We ran DFT-r2SCAN on Ta4MgSe8 [C2/m, no. 12] and found that its mean Bader basin volume (Mg) is 6.2 Å³, its mean Bader basin volume (Ta) is 14.0 Å³ and its mean Bader basin volume (Se) is 28.3 Å³.

When Y4InTe2 [Cmcm] is calculated with r2SCAN+rVV10, the mean Bader basin volume (Y) is 20.9 Å³, the mean Bader basin volume (In) is 48.2 Å³ and the mean Bader basin volume (Te) is 40.5 Å³.

When Pd6GaGe [I-42m] is calculated with DFT-r2SCAN, the mean Bader basin volume (Pd) is 15.7 Å³, the mean Bader basin volume (Ga) is 11.6 Å³ and the mean Bader basin volume (Ge) is 12.7 Å³.

We ran r2SCAN+rVV10 on PaSrNa2S4 [I-4m2, no. 119] and found that its mean Bader basin volume (Na) is 9.5 Å³, its mean Bader basin volume (Sr) is 17.8 Å³, its mean Bader basin volume (Pa) is 20.9 Å³ and its mean Bader basin volume (S) is 34.2 Å³.

We ran DFT-r2SCAN on Gd4Si2O7Se3 [I41/amd, no. 141] and found that its mean Bader basin volume (Gd) is 15.3 Å³, its mean Bader basin volume (Si) is 2.8 Å³, its mean Bader basin volume (O) is 13.6 Å³ and its mean Bader basin volume (Se) is 29.8 Å³.

When LaNiRhSbP [P4/nmm] is calculated with DFT-r2SCAN, the mean Bader basin volume (La) is 20.6 Å³, the mean Bader basin volume (Ni) is 12.6 Å³, the mean Bader basin volume (Rh) is 19.5 Å³, the mean Bader basin volume (Sb) is 22.5 Å³ and the mean Bader basin volume (P) is 17.5 Å³.

We ran DFT-r2SCAN on BiPd12Y3 [P4/mmm, no. 123] and found that its mean Bader basin volume (Y) is 13.2 Å³, its mean Bader basin volume (Pd) is 18.0 Å³ and its mean Bader basin volume (Bi) is 18.5 Å³.

We ran DFT-r2SCAN on ordered W0.25Mo0.75B [Imm2, no. 44] and found that its mean Bader basin volume (W) is 12.9 Å³, its mean Bader basin volume (Mo) is 12.5 Å³ and its mean Bader basin volume (B) is 8.0 Å³.

When Mo2Ta5 [C2/m, no. 12] is calculated with DFT-r2SCAN, the mean Bader basin volume (Ta) is 17.1 Å³ and the mean Bader basin volume (Mo) is 17.8 Å³.

We ran DFT-r2SCAN on ZrSc2Ca3As6 [C2/m, no. 12] and found that its mean Bader basin volume (Ca) is 13.8 Å³, its mean Bader basin volume (Sc) is 11.3 Å³, its mean Bader basin volume (Zr) is 14.5 Å³ and its mean Bader basin volume (As) is 33.5 Å³.

We ran DFT-r2SCAN on Na3EuC3O9 [Ama2, no. 40] and found that its mean Bader basin volume (Na) is 8.3 Å³, its mean Bader basin volume (Eu) is 14.6 Å³, its mean Bader basin volume (C) is 3.3 Å³ and its mean Bader basin volume (O) is 15.4 Å³.

When Ti3NbFe8 [R3m] is calculated with DFT-r2SCAN, the mean Bader basin volume (Ti) is 10.8 Å³, the mean Bader basin volume (Nb) is 15.5 Å³ and the mean Bader basin volume (Fe) is 14.0 Å³.

We ran DFT-r2SCAN on Ga2MgSc [P4/mmm, no. 123] and found that its mean Bader basin volume (Sc) is 12.2 Å³, its mean Bader basin volume (Mg) is 6.5 Å³ and its mean Bader basin volume (Ga) is 26.5 Å³.

When MoNa3O3N [Pmn21, no. 31] is calculated with DFT-r2SCAN, the mean Bader basin volume (Na) is 9.2 Å³, the mean Bader basin volume (Mo) is 12.2 Å³, the mean Bader basin volume (O) is 20.9 Å³ and the mean Bader basin volume (N) is 22.4 Å³.

We ran DFT-r2SCAN on CaGa5 [I4/mmm] and found that its mean Bader basin volume (Ca) is 14.7 Å³ and its mean Bader basin volume (Ga) is 21.0 Å³.

When In4Pd2MgCa [Amm2, no. 38] is calculated with DFT-r2SCAN, the mean Bader basin volume (Ca) is 14.2 Å³, the mean Bader basin volume (Mg) is 8.2 Å³, the mean Bader basin volume (Pd) is 25.4 Å³ and the mean Bader basin volume (In) is 25.1 Å³.